DFT-r2SCAN gives Nb2Mo3 (R-3m, no. 166) a unit cell volume (hexagonal axes, 15 atoms) of 247.5 Å³.
DFT-r2SCAN gives TaVWCrAgAl (Amm2, no. 38) a unit cell volume of 2440 Å³ and a number of atoms in the cell of 156.
HISS gives Cu2UF6 (P321, no. 150) a unit cell volume of 113.4 Å³, a number of atoms in the cell of 9 and a volume per atom of 12.60 Å³.
DFT-PBEsol gives CoPd8 (I4/mmm) a cell volume (18 atoms) of 255.8 Å³ and a volume per atom of 14.21 Å³.
DFT-r2SCAN predicts that Lu4CSe3 (Cmmm, no. 65) has a volume of the unit cell (16 atoms) of 329.3 Å³ and a volume per atom of 20.58 Å³.
HISS gives rock-salt SnSe (Fm-3m, no. 225) a unit cell volume (Z = 4) of 216.0 Å³.
SevenNet-l3i5 (machine-learned potential) predicts that BaPbZr2O6 (Pmm2, no. 25) has a cell volume V of 153.3 Å³ and a number of atoms in the cell of 10.
r²SCAN+U gives CuCoPdO4 (Imma) a unit cell volume of 287.8 Å³ and a number of formula units Z of 4.
DFT-HSE06 gives Sr2CuO4 (I4/mmm, no. 139) a volume of the conventional unit cell of 181.5 Å³ and a number of formula units Z of 2.
r²SCAN+U predicts that CsKNp2O7 (P4/mmm, no. 123) has a unit cell volume (11 atoms) of 192.7 Å³ and a volume per atom of 17.52 Å³.
DFT-PBE gives β-AgI (P63mc, no. 186) a volume of the unit cell of 144.6 Å³ and a number of atoms in the cell of 4.
r²SCAN+rVV10 predicts that LuNbO3 (Amm2, no. 38) has a unit cell volume (Z = 8) of 486.4 Å³.
DFT-r2SCAN gives SrCoPdGe2 (I-4m2, no. 119) a cell volume V of 189.8 Å³ and a number of atoms in the cell of 10.
PET-MAD-S 1.6 (machine-learned potential) gives InAlN2 (Pna21, no. 33) a unit cell volume of 203.4 Å³, a number of atoms in the cell of 16 and a volume per atom of 12.71 Å³.
DFT-r2SCAN predicts that In2Ga3As4Sb (R3m, no. 160) has a volume of the unit cell (hexagonal axes, 30 atoms) of 788.7 Å³.
r²SCAN+rVV10 gives SiO2 (R-3, no. 148) a unit cell volume (hexagonal axes) of 893.2 Å³, a number of atoms in the cell of 54 and a volume per atom of 16.54 Å³.